Y₄In₂N (No. 139), temperature: 300 by r2SCAN -> relative weight of four-phonon processes in the scattering of heat-conducting phonons at room temperature (r2SCAN Boltzmann transport) 14.6 %, cutoff MFP giving half of the total lattice thermal conductivity at room temperature by the BTE with the r2SCAN meta-GGA 24.3 nm